Calculated properties

In(OH)3 (P31m)
functional: r²SCAN+rVV10
total spin moment per formula unit: 0.00 μB

V$_3$CoGaTe$_8$ (R3m, #160)
functional: TM
remark: doubtful: the cell's symmetry or starting geometry may have kept it from a lower structure; another spin order may be lower
total spin moment per formula unit: 5.01 μB

HfSiAs (P4/nmm, #129)
functional: r2SCAN
total spin moment per formula unit: 0.00 μB

FeGe2 (I4/mcm)
functional: rev-vdW-DF2
remark: in its own antiferromagnetic order
total spin moment per formula unit: 0.00 μB

RaCd$_2$P$_2$ (I4/mmm, #139)
functional: r²SCAN+rVV10
total spin moment per formula unit: 0.00 μB

beta-pyrochlore CsOs$_2$O$_6$
functional: B3LYP
remark: in its own antiferromagnetic order
total spin moment per formula unit: 0.00 μB

V5Mo3CrSn (Cm)
functional: PBE
total spin moment per formula unit: 0.00 μB

Rb2KFeF5 (P4/nmm)
functional: r²SCAN+U
total spin moment per formula unit: 0.00 μB

In2GeTe (I-42d)
functional: r2SCAN
total spin moment per formula unit: 0.00 μB

NbMoC2 (P63/mmc)
functional: PBE
total spin moment per formula unit: 0.00 μB

Ti$_3$RuCd$_2$ (P4/mmm, #123)
functional: AM05
total spin moment per formula unit: 0.00 μB

NaReSiO$_6$ (P$\bar{1}$, #2)
functional: r²SCAN+rVV10
total spin moment per formula unit: 0.00 μB

Pd$_2$O$_2$F$_3$ (C2/c, #15)
functional: r2SCAN
total spin moment per formula unit: 0.00 μB

LiGdO$_2$ (R$\bar{3}$m, #166)
functional: r2SCAN
total spin moment per formula unit: 0.00 μB

LuAgNi6O8 (R-3)
functional: PBE+U
total spin moment per formula unit: 0.00 μB

PbMn$_2$I$_6$ (C2/m, #12)
functional: rVV10
remark: other calculations of this phase find no net moment
total spin moment per formula unit: 10.00 μB

LaFeNi$_2$ (C2/m, #12)
functional: r2SCAN
total spin moment per formula unit: 2.8 μB

Mn$_3$Ga (Pm$\bar{3}$m, #221)
functional: SOGGA
remark: other calculations of this phase find no net moment
total spin moment per formula unit: 4.29 μB

Fe$_2$O(BO$_3$) (Pmc2$_1$, #26)
functional: r²SCAN+U
total spin moment per formula unit: 0.00 μB

Sn5SeS4 (Cmc21)
functional: r2SCAN
total spin moment per formula unit: 0.00 μB

LuYMgHg (F$\bar{4}$3m, #216)
functional: r2SCAN
total spin moment per formula unit: 0.00 μB

BeSn$_2$N$_2$ (P2$_1$2$_1$2$_1$, #19)
functional: r²SCAN+rVV10
total spin moment per formula unit: 0.00 μB

Fe5Pt3Ni2 (P4/mmm)
functional: PBE
remark: another spin order may be lower
total spin moment per formula unit: 16.44 μB

Mn2Au6Ga (P42/mnm)
functional: r2SCAN
total spin moment per formula unit: 8.78 μB

Pt2Ni (I4/mmm)
functional: TASK
total spin moment per formula unit: 1.75 μB

orthorhombic MnNiGe (Pnma)
functional: r2SCAN
remark: the magnetic order is undecided
total spin moment per formula unit: 3.3 μB

La$_3$Fe$_2$Ge$_4$ (C2/m, #12)
functional: BEEF-vdW
remark: another spin order may be lower
total spin moment per formula unit: 1.16 μB

Cr$_5$Fe$_3$ (Cmmm, #65)
functional: PBEsol+SOC
remark: other calculations of this phase find no net moment
total spin moment per formula unit: 5.39 μB

NiP$_2$TeO$_8$ (P$\bar{1}$, #2)
functional: r²SCAN+U
total spin moment per formula unit: 0.00 μB

Sc$_2$Ta$_2$W$_3$Re$_2$ (I4/mmm, #139)
functional: r²SCAN+rVV10
total spin moment per formula unit: 0.00 μB

CaZr$_5$C$_3$ (P$\bar{1}$, #2)
functional: r2SCAN
remark: the magnetic order is undecided
total spin moment per formula unit: 0.19 μB

MgZn2S3 (Cmc21)
functional: HSE06
total spin moment per formula unit: 0.00 μB